Compound & Space group & Theory & Remark & Formation energy [eV per atom] \\
\hline
Pb3Sn3Se2Te4 & C2/m & optB86b-vdW & doubtful: it includes the strain energy of another functional's geometry & -0.40 \\
Tl3Mn2HfSe6 & C2/m & r2SCAN+rVV10 & - & -0.88 \\
Zn2CrV3O8 & R-3 & r2SCAN+U & - & -2.32 \\
AuCl2I2Tl & C2/c & r2SCAN+rVV10 & - & -0.54 \\
Pt3TiZn2 & P-3m1 & r²SCAN & - & -0.73 \\
Fe3S2Sn2 & R-3m & r²SCAN & - & -0.20 \\
GaHgSSe & R3m & HSE06+D3(BJ) & - & -0.20 \\
Fe2LaMn2P4Y & C222 & SCAN & doubtful: it includes the strain energy of another functional's geometry & -0.88 \\